Simulation summary

According to r2SCAN, Si2As2O7 (space group Fdd2) has a magnetic moment of 0.00 μB/formula unit. At the r2SCAN+rVV10 level, In2Se2S (space group I4_1/amd, #141) shows a magnetic moment of 0.00 μB/formula unit. At the r2SCAN+rVV10 level, YbAuSi (space group Imm2, #44) shows a magnetic moment of 0.00 μB/formula unit. At the r2SCAN level, Zr19TiSnSb12N3 (space group Cm, #8) shows a magnetic moment of 0.00 μB/formula unit. At the r2SCAN level, La3Ir4Ge4 (space group I-43m, #217) shows a magnetic moment of 0.94 μB/formula unit. At the r2SCAN+rVV10 level, NaTaCl6 (sodium tantalum chloride) (space group P-31c, #163) shows a magnetic moment of 0.00 μB/formula unit. At the r2SCAN level, Li3CoFeS4 (space group Cm, #8) shows a magnetic moment of 0.00 μB/formula unit. According to r2SCAN, La2CuIn (space group Fm-3m, #225) has a magnetic moment of 0.2 μB/formula unit. At the PBEsol level, NbB4 (space group P6_3/mmc, #194) shows a magnetic moment of 0.00 μB/formula unit. At the r2SCAN+U level, Li5Co3O8 (space group P2/m, #10) shows a magnetic moment of 0.00 μB/formula unit. According to HSE06, AgFeMn2O6 (space group R3, #146) (remark: another spin order may be lower) has a magnetic moment of 1.0 μB/formula unit. At the PBE level, ScB2C (space group Pbam, #55) shows a magnetic moment of 0.00 μB/formula unit. According to r2SCAN+U, SrZnV(PO4)2 (space group P-1) has a magnetic moment of 0.00 μB/formula unit. According to PBEsol, Rb2AgNiF6 (space group Fm-3m) has a magnetic moment of 1.0 μB/formula unit. According to r2SCAN, Cu3ScTi3O9 (space group P3) has a magnetic moment of 0.00 μB/formula unit. According to vdW-DF-C09, MnCo (space group Amm2, #38) has a magnetic moment of 0.00 μB/formula unit. According to r2SCAN, Fe7Pt (space group P4/mmm, #123) (remark: another spin order may be lower) has a magnetic moment of 19.75 μB/formula unit. According to PBEsol, Co2Cu2Al (space group Imm2, #44) (remark: another spin order may be lower) has a magnetic moment of 2.70 μB/formula unit. According to MS-PBEl, FePd2Ga (space group P4/mmm) (remark: another spin order may be lower) has a magnetic moment of 3.24 μB/formula unit. At the r2SCAN+U level, Cr3Th2O13 (space group R32, #155) shows a magnetic moment of 0.00 μB/formula unit. According to r2SCAN+U, 2H-CuInO2 (space group P63/mmc) has a magnetic moment of 0.00 μB/formula unit. At the r2SCAN+U level, Bi2Mg8O11 (space group Aem2, #39) shows a magnetic moment of 0.00 μB/formula unit. According to r2SCAN+rVV10, Na2S3 (sodium trisulfide) (space group Cm, #8) has a magnetic moment of 0.00 μB/formula unit. At the r2SCAN level, UOs2Zn20 (space group Fd-3m, #227) shows a magnetic moment of 0.00 μB/formula unit. At the PBEsol level, GdNi3PdIn (space group R3m, #160) (remark: another spin order may be lower) shows a magnetic moment of 6.97 μB/formula unit. According to r2SCAN, Li8Cu3AlSi4 (space group P-43m, #215) has a magnetic moment of 0.00 μB/formula unit. According to r2SCAN, FeTe2 (space group P-3m1) (remark: other calculations of this phase find no net moment) has a magnetic moment of 1.80 μB/formula unit. According to PBEsol, TaMnNi3Rh3 (space group Amm2) (remark: another spin order may be lower) has a magnetic moment of 4.04 μB/formula unit. According to r2SCAN, Mn4Pd3Cu (space group P4/mmm, #123) (remark: not the ground state) has a magnetic moment of 17.85 μB/formula unit. At the PBEsol level, BaCa3Rh3H12 (space group R-3m, #166) shows a magnetic moment of 0.00 μB/formula unit. At the r2SCAN+rVV10 level, C6H5O4N2F (space group P2_1/c, #14) shows a magnetic moment of 0.00 μB/formula unit. According to r2SCAN, LiMgHf2B6 (space group P2_1/m, #11) has a magnetic moment of 0.00 μB/formula unit.